Simulation summary

Formula  Symmetry  Theory  Highest thickness-shear piezoelectric coupling K² [%]  Highest e31,f under substrate clamping [C m⁻²]  Largest piezoelectric energy harvesting (PEH) figure of merit [GPa]
orthorhombic Cs₂LiAsO₄  Cmc2₁  r2SCAN meta-GGA  0.4  0.07  0.07
trigonal manganese scandium indium fluoride MnScInF₆  P312  r2SCAN+U and HSE06  1.9  0.28  0.67
ZnMnO2  I-42d  r2SCAN+U and HSE06  13.1  0.88  9.9
tetragonal Na₅Nd₄Si₄O₁₆F  I-4  r2SCAN meta-GGA  0.5  0.27  0.56
orthorhombic strontium oxide SrO₃  Aea2  r2SCAN meta-GGA  19.6  0.95  15.0
tetragonal CrVAsO₆  P4₂nm  r2SCAN+U and HSE06  0.8  0.65  2.3
monoclinic Sr₂Al₂GeO₇  P2₁  r2SCAN meta-GGA  2.4  0.35  1.7
orthorhombic ordered Hg₀.₅Zn₀.₅Se  Pmn2₁  r2SCAN+rVV10 and r2SCAN  2.0  0.35  0.96
Ba2CaSi4B2O14  I-42m  r2SCAN meta-GGA  1.3  0.25  1.0
tetragonal WOF₄  I4  r2SCAN+rVV10 and r2SCAN  8.4  0.55  7.8
GeAs4Se8  F-43m  r2SCAN+rVV10 and r2SCAN  2.2  0.33  0.4
Ba3SrN2F2  Cm  r2SCAN meta-GGA  26.9  2.03  9.6
tetragonal magnesium beryllium tin phosphide MgBeSn₂P₄  I-4  r2SCAN meta-GGA  0.0  0.05  0
orthorhombic strontium lanthanum tantalum nitride Sr₂LaTaN₄  Pmn2₁  r2SCAN meta-GGA  33.1  2.08  25.2